Computed values

ErAu in contact with AlN(000-1) was studied in r2SCAN with HSE06 band edges (remark: this method failed its lab check; 4f levels left out), where its n-SBH equals 2.30 eV and its p-SBH equals 3.31 eV.
a film of WN(0001) (P-6m2) on MgF<sub>2</sub>(100) (P4<sub>2</sub>/mnm) was studied in r2SCAN+rVV10 with HSE06 band edges (remark: this method failed a lab check: a barrier's change between two metals on one substrate), where its n-SBH equals 3.16 eV and its p-SBH equals 6.47 eV.
amorphous Al0.5Sn0.5O1.5N0.17 on GaN was studied in r2SCAN with hybrid band edges (remark: a learned potential made the glass; this method failed a lab check: barrier for electrons), where its conduction band offset (CBO, the insulator minus the semiconductor) equals 0.0510 eV.
Fm-3m Fe3Al(100) on Pbam PbZrO3(001) was studied in r2SCAN+rVV10 with HSE06 band edges (remark: this method failed a lab check: a barrier's change between two metals on one substrate), where its n-SBH equals 0.80 eV and its p-SBH equals 2.73 eV.
Within r2SCAN with HSE06 band edges, NbB<sub>2</sub> in contact with H-terminated diamond(001) (remark: this method failed its lab check) is found to have an n-SBH of 4.92 eV and a p-SBH of 0.38 eV.
Fm-3m ThN(110) on I-42d CuAlS2(110) was studied in r2SCAN+rVV10 with HSE06 band edges (remark: this method failed a lab check: a barrier's change between two metals on one substrate), where its n-SBH equals 0.78 eV and its p-SBH equals 2.36 eV.
Within r2SCAN with HSE06 band edges, TiZn<sub>3</sub> in contact with ZnO(0001) (remark: this method failed its lab check) is found to have an n-SBH of -1.08 eV and a p-SBH of 3.58 eV.
Sc<sub>3</sub>Si<sub>5</sub> in contact with Si(001), with Ba segregation was studied in r2SCAN with HSE06 band edges (remark: this method failed its lab check), where its n-SBH equals 0.05 eV and its p-SBH equals 1.07 eV.
a film of LaPd<sub>3</sub>(110) (Pm-3m) on BaTiO<sub>3</sub>(11-20) (R3m) was studied in r2SCAN+rVV10 with HSE06 band edges (remark: this method failed a lab check: a barrier's change between two metals on one substrate), where its n-SBH equals 0.268 eV and its p-SBH equals 3.40 eV.
Within r2SCAN with HSE06 band edges, NbN in contact with AlGaN<sub>2</sub>(10-10) (remark: this method failed its lab check) is found to have an n-SBH of 1.74 eV and a p-SBH of 2.44 eV.
Within r2SCAN+rVV10 with HSE06 band edges, Ni(001) deposited on PbF<sub>2</sub>(110) is found to have an n-SBH of 2.39 eV.
BaSi on InGaP2(110) was studied in r2SCAN with HSE06 band edges (remark: this method failed its lab check), where its n-SBH equals 0.47 eV and its p-SBH equals 1.27 eV.